First-principles data

r²SCAN gives hexagonal AuCaSb in No. 194 a magnitude of the Sb quadrupole coupling constant of 286 MHz and a highest-frequency Sb NQR line of 85.9 MHz.
r²SCAN gives tetragonal Fe5V in No. 123 a logarithmic volume derivative of the magnetic moment of 1.01 and a bulk modulus of 157 GPa.